When Hg3(SeO4)(TeO3)2 (P21) is calculated with r²SCAN+rVV10, the NN Se–O separation is 1.65 angstrom, the NN Te–O separation is 1.88 angstrom and the NN Hg–O separation is 2.05 angstrom. We ran r2SCAN meta-GGA on a small electron polaron in zinc gallium oxide (ZnGa2O4) (Imma) (remark: no self-trapped carrier was found) and found that its stabilisation energy of the self-trapped state is 0.00 eV. We ran r2SCAN meta-GGA on scandium iridium silicide (Sc4Ir7Si6) (Im-3m) and found that its average Bader charge of Sc is 1.70 e, its average Bader charge of Ir is -1.38 e and its average Bader charge of Si is 0.48 e. We ran r²SCAN shifted to the HSE06 gap on calcium rhodium oxide (CaRh3O6) (P21/m) and found that its calculated onset energy in excess of the band gap Eg is 0.09 eV, its direct absorption onset at α = 10 μm⁻¹ is 1.42 eV, its 589 nm absorption coefficient due to k-conserving transitions is 5.9 per μm and its photovoltaic efficiency limit of a 0.5 μm film from direct optical transitions is 30.5 %.